Simulation summary

Compound; Symmetry; measured; Theory; Remark; Enthalpy of formation [eV atom⁻¹]
K4BaP2; R-3m; -; r²SCAN; -; -0.50
AlSbI6; R-3; -; r²SCAN+rVV10; -; -0.44
Ti2IrB2; P4/mbm; -; r²SCAN; -; -1.02
LiFe4S5; P2/c; -; r²SCAN; -; -0.68
ZrSiC2; P3m1; -; r²SCAN; -; -0.32
PdGeS3; C2/m; -; HSE06; -; -0.48
Pb2HfSnO6; Fm-3m; -; SCAN; -; -2.23
CsPaF6; Cmme; -; r²SCAN; -; -3.90
MnPd2F6; Pnnm; -; r²SCAN+U; -; -1.94
orthorhombic osmium diboride; -; -; LDA; doubtful: it includes the strain energy of another functional's geometry; -0.22
ordered W0.5Mo0.5Te1.5Se0.5; Pm; -; optB86b-vdW; -; -0.26
Ba3Pd2Au2; Immm; -; r²SCAN; -; -0.67
antifluorite disodium oxide; -; formation enthalpy = -414.22 kJ/mol (298.15 K); r²SCAN; -; -1.34
In2AlBr6; P-4; -; r²SCAN+rVV10; -; -1.03
Nb2WVO8; Cmm2; -; r²SCAN; "not the ground state; doubtful: it includes the strain energy of another functional's geometry"; -2.62
HfTaNb2C4; I-4m2; -; PET-OMAD-S (machine-learned potential); -; -0.76
LuHfTaO6; Pc; -; PBE; -; -3.26
FeNiP4; Pc; -; r²SCAN; -; -0.41
MoTeS; P63mc; -; HSE06+D3; -; -0.61
antimony arsenide; R3m; -; r²SCAN+rVV10; -; -0.01
Na4CuAgAs2; Pmma; -; r²SCAN+rVV10; -; -0.44
rubidium aluminate; I-42d; -; r²SCAN; -; -2.79
germanium(II) oxide; P21/c; GeO (phase not stated): formation enthalpy = -62.6 kcal/mol (298.15 K, brown form); vdW-DF3-opt2; -; -1.32
Na3La3SnGe2; P-62m; -; r²SCAN; -; -0.59